DFT results

When VMo (Imma) is calculated with r²SCAN, the absorptive part of the interband relative permittivity at 3 eV is 21 and the absorptive part of the interband relative permittivity at 5 eV is 17.

When spinel HgIn2S4 is calculated with r²SCAN, the frequency of the strongest IR mode is 209 1/cm, the intensity of the strongest infrared line is 2529 km/mol, the ΣI_IR is 3252 km/mol and the highest infrared-active longitudinal optical mode frequency is 316 1/cm.

When Na5ReO6 (C2/m) is calculated with r²SCAN, the average QTAIM atomic volume of Na is 7.9 Å3, the average QTAIM atomic volume of Re is 8.7 Å3 and the average QTAIM atomic volume of O is 15.6 Å3.

When calcite-type InBO3 is calculated with r²SCAN, the frequency of the strongest IR mode is 1239 1/cm, the intensity of the strongest infrared line is 2730 km/mol, the ΣI_IR is 4064 km/mol and the highest infrared-active longitudinal optical mode frequency is 1389 1/cm.

We ran PBEsol+DMFT on Ge substituting for V in B2 VRu (Pm-3m) (12.5% Ge) and found that its largest long-lived d-shell local moment in the paramagnetic state is 0.464 Bohr magnetons and its maximum short-time (τ = 0) d-shell moment is 1.887 Bohr magnetons.

We ran r²SCAN on α2-Ti3Al and found that its median phonon energy weighted by contribution to the resistivity at 77 K is 21 meV.

We ran PET-OMat-S (machine-learned potential) on orthorhombic MnFeCo3Ni3 (#38) and found that its Hill-averaged shear modulus GH is 82.34 GPa, its isotropic Young's modulus in the Voigt–Reuss–Hill (VRH) scheme is 212.4 GPa, its isotropic Poisson ratio (VRH) is 0.289, its speed of sound (longitudinal, polycrystalline) is 5.660 km s⁻¹, its aggregate shear-wave velocity VS is 3.081 km s⁻¹ and its elastic Debye temperature θD is 458.8 K.

When rhombohedral CaY2ZrO6 (#146) is calculated with r²SCAN, the elastic constant C11 is 263 GPa, the elastic constant C12 is 130 GPa, the elastic constant C13 is 85.6 GPa, the elastic constant C33 is 179 GPa, the elastic constant C44 is 64.7 GPa and the elastic constant C14 is 8.6 GPa.

When the NbSi2/GaSb(001) contact is calculated with r2SCAN with HSE06 band edges (remark: this method failed a lab check: a barrier's change between two contacts on one III–V crystal; this method failed a lab check: a barrier's change between two nitrides or other such compounds on Si or Ge), the ΦBn is 0.48 eV and the ΦBp is 0.06 eV.

We ran r²SCAN on Cr2(CN2)3 (R-3c) (remark: without LO-TO splitting) and found that its highest phonon wavenumber at q = 0 (without LO–TO splitting) is 2196 1/cm.

We ran r²SCAN on K3Na2TlF6 (C2/m) and found that its formation enthalpy is -2.70 eV per atom.

We ran r²SCAN on a W3Al/HfSiO4 stack (remark: a learned potential made the glass; this method failed a lab check: effective work function on HfO₂) and found that its EWF is 3.978 eV.